{"compound": "monoclinic Ge₃Si₃C₂", "space_group": "Pm", "method": "GFN1-xTB (tight binding)", "unit cell volume [Å³]": 143.9, "number of formula units Z": 1, "volume per atom [Å³]": 17.99}
{"compound": "trigonal FePt₂Cr₂Te₄", "space_group": "P3m1", "method": "DFT-r2SCAN", "unit cell volume (9 atoms) [Å³]": 222.9}
{"compound": "trigonal Mn₇Pt₁₅Zn₆", "space_group": "P-3m1", "method": "DFT-PBE", "unit cell volume (Z = 1) [Å³]": 418.9}
{"compound": "orthorhombic BaPtZn₂", "space_group": "Cmcm", "method": "DFT-r2SCAN", "unit cell volume (Z = 4) [Å³]": 374.2}
{"compound": "orthorhombic SrZnO₂", "space_group": "Pnma", "method": "DFT-PBE", "unit cell volume (Z = 4) [Å³]": 227.2}
{"compound": "orthorhombic TiGe₂N₄", "space_group": "Pnma", "method": "DFT-r2SCAN", "unit cell volume [Å³]": 341.6, "number of formula units Z": 4}
{"compound": "hexagonal Hf₉Nb₃Re₂", "space_group": "P6₃/mmc", "method": "DFT-r2SCAN", "unit cell volume (28 atoms) [Å³]": 576.8}
{"compound": "monoclinic Ni₄ZnAl", "space_group": "C2/m", "method": "DFT-PBEsol", "unit cell volume (12 atoms) [Å³]": 134.1, "volume per atom [Å³]": 11.17}